r2SCAN+rVV10 with HSE06 band edges gives a dysprosium dopant on a germanium site in GeSeS (P2_1/c, no. 14) a zero-phonon line (ZPL) for electron capture at q = 0 of 1.73 eV, a reorganization energy for electron capture by the q = 0 defect of 0.81 eV, an avg. phonon energy (e⁻ capture at q = 0) of 19 meV, a S (Huang–Rhys, lower bound) for e⁻ capture at q = 0 of 41.7, a classical activation energy for non-radiative electron capture by a centre of charge 0 of 0.26 eV and a PL peak position for radiative electron capture by the 0 charge state of 0.92 eV. r²SCAN gives Mn₄Fe₃S₇ (Pmmn) a maximum atomic magnetic moment μ_max of 3.87 Bohr magnetons and a spontaneous magnetization of 0.00 T. r2SCAN+rVV10 with HSE06 band edges predicts that Mg at the La position (Mg_La) in alpha-lanthanum sulfide (4c site at fractional coordinates (0.26, 0.25, 0.96), growth optimized for forming this defect) has a formation energy with the Fermi level at midgap of 1.53 eV. HSE12s gives HfZr₆In (Amm2) a calculated Eg of 0.00 eV.